crystal	space group	system	theory	result	measured
SrxPb1−xTiO3 (x = 0.5)/SrZrxSn1−xO3 (x = 0.5) interface on KTa0.5Nb0.5O3(001)	-	-	a dielectric-dependent hybrid + SOC	valence band lineup (Sr0.5Pb0.5TiO3 measured from SrZr0.5Sn0.5O3) 1.621 eV; calculated band gap E_g of Sr0.5Pb0.5TiO3 2.620 eV; calculated band gap E_g of SrZr0.5Sn0.5O3 6.782 eV	-
Sc2Bi4O9	C2/m	-	DFT (PBEsol)	CBM effective mass 1.46 mₑ	-
zircon-type YbPO4(101) slab	-	outermost layer Yb, subsurface 2 O	r2SCAN meta-GGA	average surface stress (f_xx + f_yy)/2 (positive in tension) 0.8 N/m	-
WNb2CN2	Amm2, #38	-	DFT (PBEsol)	longitudinal wave velocity of the polycrystalline aggregate 7.961 km/s; transverse elastic wave velocity in the polycrystal 4.759 km/s; elastic-constant Debye temperature T_D 714.8 K	-
Sr2CaUO6	P2_1/c, #14	-	r2SCAN meta-GGA	calculated smallest direct gap including spin–orbit coupling (SOC) 2.18 eV	-
RhAg4Zn5	P4/mmm, #123	-	r2SCAN meta-GGA	R(450 nm) 56 %; R(550 nm) 70 %; R(633 nm) 80 %; R(650 nm) 81 %	-
baddeleyite-type HfO2	-	point defect Sn_{Hf}	HSE06 hybrid DFT	metastable transition level ε(-1/0) measured from the VBM 4.76 eV; metastable transition level ε(-1/0) measured down from the CBM 0.92 eV; metastable transition level ε(-2/-1) measured from the VBM 4.31 eV; metastable transition level ε(-2/-1) measured down from the CBM 1.37 eV	-
Ga2Te5	I4/m	W substituting for Te (4-fold site), 1 in 20	HSE06 hybrid DFT	a 8.097 angstrom; c 6.916 angstrom; mean dopant-site bond length (CN = 4) 2.818 angstrom; ΔV/V (per-atom volumes) -0.684 %	-
Pb3GeO5	P2_1, #4	point defect V_{O}, lattice site 2a (0.12 0.69 0.89), growth environment most favourable for its incorporation	r2SCAN with HSE06 band edges	E_form at the VBM (q = +2) -2.45 eV; E_form at the VBM (q = +1) -0.79 eV; E_form at the VBM (q = 0) 0.95 eV; E_form at the VBM (q = -1) 4.09 eV; E_form at the VBM (q = -2) 7.24 eV	-
Ba5Ta4O15 (0001)/hexagonal MoS2 (0001) interface	-	-	r2SCAN+rVV10 with HSE06 band edges	valence band lineup (Ba5Ta4O15 measured from MoS2) 0.19 eV; conduction band lineup (Ba5Ta4O15 measured from MoS2) 3.09 eV	-
RbAuGeS3	C2/m	-	r2SCAN+rVV10	CBM effective mass 0.55 mₑ	-
Pd5As	C2/m, #12	-	r2SCAN meta-GGA	shear modulus of elasticity 45.4 GPa; Young's modulus (Y) 125 GPa; Poisson's ratio (μ) 0.37; ρ_calc 11.1 g/cc; bulk modulus (K) 165 GPa; universal elastic anisotropy index 0.57	Pd5As (monoclinic): density 11.33 g/cm³ (single crystal, measured density)